When Zr2BeGeTe in P-6m2 (element: Ge) is calculated with PBEsol, harmonic, the lowest non-acoustic phonon frequency at Γ using the PBEsol functional (negative values denote imaginary modes) is 138 cm^-1, the PBEsol maximum zone-center phonon frequency without the nonanalytic term is 612 cm^-1, the PBEsol-calculated frequency of the lowest-lying cell-doubling phonon (negative for an unstable mode) is 87 cm^-1, the PBEsol minimum phonon frequency ω_min (negative if imaginary, otherwise set to 0) is 0 cm^-1, the maximum phonon frequency (PBEsol) is 645 cm^-1 and the PBEsol mean phonon frequency ⟨ω⟩ is 241 cm^-1.